DFT results

Q: What does r2SCAN+SOC give for electrons in Ba3SiO (Imma) (remark: The undoped crystal's own electrons and holes change the coefficient by 10 μV/K or more up to 10¹⁸ per cm³ at 300 K, up to 10¹⁹ at 600 K and up to 10²⁰ at 900 K, and the second set's often at heavier doping and lower temperature too. Those values hang on the gap, and on giving electrons and holes the same relaxation time. r2SCAN usually makes a gap too narrow. HSE06 gives these bands a gap of 0.34 eV)?
A: The Seebeck coefficient α for a doping density of 1e+18/cm³ at 900 K is -11 uV/K, the Seebeck coefficient α for a doping density of 1e+19/cm³ at 900 K is -72 uV/K, the Seebeck coefficient α for a doping density of 1e+20/cm³ at 900 K is -206 uV/K and the Seebeck coefficient α for a doping density of 1e+21/cm³ at 900 K is -97 uV/K.

Q: What does r2SCAN+SOC give for electrons in Mg3Hf2ZrN6 (C2/m)?
A: The Seebeck coefficient α for a doping density of 1e+18/cm³ at 900 K is -638 uV/K, the Seebeck coefficient α for a doping density of 1e+19/cm³ at 900 K is -440 uV/K, the Seebeck coefficient α for a doping density of 1e+20/cm³ at 900 K is -248 uV/K and the Seebeck coefficient α for a doping density of 1e+21/cm³ at 900 K is -89 uV/K.

Task: estimate the HSE06+SOC result for CB electrons in Ba₂MgB₆O₁₂ (R3̄, No. 148).
Answer: Seebeck coefficient α for a doping density of 1e+18/cm³ at 900 K -571 uV/K, Seebeck coefficient α for a doping density of 1e+19/cm³ at 900 K -374 uV/K, Seebeck coefficient α for a doping density of 1e+20/cm³ at 900 K -192 uV/K and Seebeck coefficient α for a doping density of 1e+21/cm³ at 900 K -93 uV/K

Task: estimate the r2SCAN+SOC result for electrons in BiGaO3 (Pcca).
Answer: Seebeck coefficient α for a doping density of 1e+18/cm³ at 900 K -517 uV/K, Seebeck coefficient α for a doping density of 1e+19/cm³ at 900 K -321 uV/K and Seebeck coefficient α for a doping density of 1e+20/cm³ at 900 K -144 uV/K

Task: estimate the HSE06+SOC result for hole-type charge carriers in Ba₃P₆O₆N₈ (P3̄, No. 147).
Answer: Seebeck coefficient α for a doping density of 1e+18/cm³ at 900 K 692 uV/K, Seebeck coefficient α for a doping density of 1e+19/cm³ at 900 K 493 uV/K, Seebeck coefficient α for a doping density of 1e+20/cm³ at 900 K 295 uV/K and Seebeck coefficient α for a doping density of 1e+21/cm³ at 900 K 101 uV/K

Task: estimate the r2SCAN+SOC result for hole-type charge carriers in kesterite-type Cu₂ZnSnS₄ (remark: The undoped crystal's own electrons and holes change the coefficient by 10 μV/K or more up to 10¹⁸ per cm³ at 600 K and up to 10¹⁹ at 900 K, and the second set's often at heavier doping and lower temperature too. Those values, of which some even have their sign reversed, hang on the gap, and on giving electrons and holes the same relaxation time. r2SCAN usually makes a gap too narrow. HSE06 gives these bands a gap of 1.32 eV).
Answer: Seebeck coefficient α for a doping density of 1e+18/cm³ at 900 K -124 uV/K, Seebeck coefficient α for a doping density of 1e+19/cm³ at 900 K 298 uV/K, Seebeck coefficient α for a doping density of 1e+20/cm³ at 900 K 356 uV/K and Seebeck coefficient α for a doping density of 1e+21/cm³ at 900 K 176 uV/K

Task: estimate the HSE06+SOC result for CB electrons in 4H-ZnSe (P6₃mc, No. 186).
Answer: Seebeck coefficient α for a doping density of 1e+18/cm³ at 900 K -385 uV/K, Seebeck coefficient α for a doping density of 1e+19/cm³ at 900 K -197 uV/K and Seebeck coefficient α for a doping density of 1e+20/cm³ at 900 K -67 uV/K

Task: estimate the r2SCAN+SOC result for hole-type charge carriers in β-Ag₃VO₄ (remark: The undoped crystal's own electrons and holes change the coefficient by 10 μV/K or more up to 10¹⁸ per cm³ at 600 K and up to 10¹⁹ at 900 K, and the second set's often at heavier doping and lower temperature too. Those values, of which some even have their sign reversed, hang on the gap, and on giving electrons and holes the same relaxation time. r2SCAN usually makes a gap too narrow. HSE06 gives these bands a gap of 1.98 eV).
Answer: Seebeck coefficient α for a doping density of 1e+18/cm³ at 900 K -233 uV/K, Seebeck coefficient α for a doping density of 1e+19/cm³ at 900 K 450 uV/K, Seebeck coefficient α for a doping density of 1e+20/cm³ at 900 K 407 uV/K and Seebeck coefficient α for a doping density of 1e+21/cm³ at 900 K 213 uV/K

Task: estimate the HSE06+SOC result for CB electrons in SrMg₅Sb₄ (P3̄m1, No. 164).
Answer: Seebeck coefficient α for a doping density of 1e+18/cm³ at 900 K -362 uV/K, Seebeck coefficient α for a doping density of 1e+19/cm³ at 900 K -420 uV/K, Seebeck coefficient α for a doping density of 1e+20/cm³ at 900 K -230 uV/K and Seebeck coefficient α for a doping density of 1e+21/cm³ at 900 K -58 uV/K

Q: What does HSE06+SOC give for electrons in LaY7O12 (I212121)?
A: The Seebeck coefficient α for a doping density of 1e+18/cm³ at 900 K is -561 uV/K, the Seebeck coefficient α for a doping density of 1e+19/cm³ at 900 K is -364 uV/K, the Seebeck coefficient α for a doping density of 1e+20/cm³ at 900 K is -177 uV/K and the Seebeck coefficient α for a doping density of 1e+21/cm³ at 900 K is -31 uV/K.

Task: estimate the HSE06+SOC result for hole-type charge carriers in AgMgGaSe₃ (Cm, No. 8).
Answer: Seebeck coefficient α for a doping density of 1e+18/cm³ at 900 K 683 uV/K, Seebeck coefficient α for a doping density of 1e+19/cm³ at 900 K 486 uV/K, Seebeck coefficient α for a doping density of 1e+20/cm³ at 900 K 288 uV/K and Seebeck coefficient α for a doping density of 1e+21/cm³ at 900 K 99 uV/K

Q: What does HSE06+SOC give for hole-type charge carriers in tetragonal YOF?
A: The Seebeck coefficient α for a doping density of 1e+18/cm³ at 900 K is 866 uV/K, the Seebeck coefficient α for a doping density of 1e+19/cm³ at 900 K is 667 uV/K, the Seebeck coefficient α for a doping density of 1e+20/cm³ at 900 K is 469 uV/K and the Seebeck coefficient α for a doping density of 1e+21/cm³ at 900 K is 270 uV/K.